Calculated properties

r2SCAN gives antifluorite Li2Se a unit cell volume (Z = 4) of 215.0 Å³.
r2SCAN predicts that skutterudite NiP3 has a unit cell volume (Z = 8) of 473.6 Å³.
r2SCAN gives CdZnTe2 (I-42d) a cell volume (16 atoms) of 507.4 Å³.
r2SCAN gives cubic PbO (P213, no. 198) a unit cell volume of 157.9 Å³ and a number of atoms in the cell of 8.
r2SCAN gives triclinic Ag3Ga4 (P-1, no. 2) a cell volume of 122.5 Å³ and a number of atoms in the cell of 7.
PBEsol gives orthorhombic ScZnInO4 (Imma, no. 74) a unit cell volume of 341.9 Å³, a number of formula units Z of 4 and a volume per atom of 12.21 Å³.
MACE-MPA-0+D3(BJ) (machine-learned potential) predicts that tetragonal MgZn2Te3 (I-4m2, no. 119) has a unit cell volume (Z = 2) of 361.5 Å³ and a volume per atom of 30.12 Å³.
PBE predicts that 2H-CuScO2 (P63/mmc) has a conventional cell volume (Z = 2) of 104.8 Å³ and a volume per atom of 13.10 Å³.
PET-OMat-S (machine-learned potential) gives tetragonal Ag3BiSe4 (I-42m, no. 121) a volume of the unit cell of 466.4 Å³ and a number of formula units Z of 2.
r2SCAN gives trigonal Y2AgIn3 (P3m1, no. 156) a volume of the unit cell (6 atoms) of 148.9 Å³ and a volume per atom of 24.82 Å³.
rigid-ion Morse (force field) gives MgSiO3 (C2/m) a unit cell volume (Z = 4) of 203.0 Å³.
PBEsol predicts that B2 RhY (Pm-3m, no. 221) has a unit-cell volume (2 atoms) of 38.67 Å³.
r2SCAN+rVV10 gives cubic TiCoBi (F-43m, no. 216) a volume of the unit cell of 212.4 Å³, a number of formula units Z of 4 and a volume per atom of 17.70 Å³.
SCAN predicts that YGa3InN5 (Imm2) has a unit-cell volume (Z = 2) of 222.7 Å³ and a volume per atom of 11.14 Å³.
r2SCAN gives hexagonal MoWC2 (P-6m2, no. 187) a unit-cell volume of 83.02 Å³, a number of formula units Z of 2 and a volume per atom of 10.38 Å³.
PBE predicts that tetragonal Nb5AlSn2 (I4/mcm, no. 140) has a unit cell volume of 596.8 Å³ and a number of formula units Z of 4.